First-principles data

NbI2Cl3 (P2_1)
functional: a switching path (energies and Berry phases in r²SCAN+rVV10)
intrinsic coercive field: 28.9 MV/cm

CsLaGeTe4 (P21)
functional: a switching path (energies and Berry phases in r²SCAN+rVV10)
intrinsic coercive field: 8.7 MV/cm